Within GGA-PBEsol, VRu$_{3}$ intermetallic (space group P6$_{3}$/mmc) is found to have a cell volume V (Z = 2) of 105.9 Å³. 2H-carborundum was studied in GFN1-xTB (tight binding), where its conventional cell volume (4 atoms) equals 45.27 Å³. C$_{4}$S$_{6}$ (space group P$\bar{1}$) was studied in r2SCAN+D4, where its unit cell volume (10 atoms) equals 192.1 Å³ and its volume per atom equals 19.21 Å³. Ca$_{2}$Ba$_{2}$SiGeS$_{8}$ (space group Pm) was studied in r²SCAN, where its unit cell volume (14 atoms) equals 354.7 Å³. TlTaO2I2 (space group P4/mmm) was studied in r2SCAN+rVV10, where its conventional cell volume equals 151.1 Å³ and its number of atoms in the cell equals 6. Within r²SCAN, the lithium lead arsenide LiPbAs (space group P4/nmm) is found to have a unit-cell volume of 132.6 Å³ and a number of formula units Z of 2. wurtzite MgO (space group P63mc) was studied in HSE06, where its unit cell volume equals 47.15 Å³ and its number of formula units Z equals 2. HfSn2 (space group P6222) was studied in HSE06, where its volume of the unit cell (Z = 3) equals 199.9 Å³. Lu$_{3}$B$_{3}$N (space group P$\bar{3}$m1) was studied in r²SCAN, where its unit-cell volume equals 181.7 Å³ and its number of atoms in the cell equals 14. Within B1WC, SnHgLi$_{2}$S$_{2}$Se$_{2}$ (space group Fmm2) is found to have a volume of the unit cell (Z = 4) of 760.3 Å³. In$_{2}$BeP$_{2}$S (space group P$\bar{6}$m2) was studied in GGA-PBE, where its conventional cell volume (6 atoms) equals 139.8 Å³. Within r²SCAN, U$_{8}$C$_{7}$As$_{4}$ (space group P2/m) is found to have a cell volume of 342.9 Å³ and a number of formula units Z of 1.